| crystal | space group | method | remark | total magnetic moment per formula unit [μB] |
|---|---|---|---|---|
| Cu2CoSiS4 | I-42m | DFT-r2SCAN | - | 0.00 |
| double perovskite La2NiMnO6 | P21/c, monoclinic | r2SCAN+U | - | 5.0 |
| SnMo2O6 | Pmn21, orthorhombic | r2SCAN+U+rVV10 | the magnetic order is undecided | 4.00 |
| TaRuCoCu | Pmmm, orthorhombic | r2SCAN+SOC | other calculations of this phase find no net moment | 0.91 |
| CsAgScCl6 | C2 | r2SCAN+rVV10 | - | 1.00 |
| Fe5SiB2 | I4/mcm, tetragonal | DFT-r2SCAN | - | 11.3 |
| Lu8Y7MoO18(O2)7 | Cm, monoclinic | DFT-r2SCAN | the magnetic order is undecided | 1.00 |
| L12 PtNi3 | Pm-3m, cubic | DFT (LDA) | - | 2.10 |
| K2ZnSiO4 | Pc, monoclinic | DFT-r2SCAN | - | 0.00 |
| YFe2AsF4 | C2/m, monoclinic | r2SCAN+U | - | 0.00 |
| rock-salt GdP | - | DFT-r2SCAN | - | 0.00 |
| GaAl3O6 | R3, rhombohedral | DFT-r2SCAN | - | 0.00 |
| CoNiCuGa | F-43m, cubic | DFT-PBEsol | other calculations of this phase find no net moment | 1.04 |
| FePdNi | I4mm, tetragonal | DFT-PBEsol | - | 3.73 |
| MnI2 | I-42d | r2SCAN+rVV10 | - | 0.00 |
| Tl2Mg2S5 | P-3m1, trigonal | r2SCAN+rVV10 | - | 0.00 |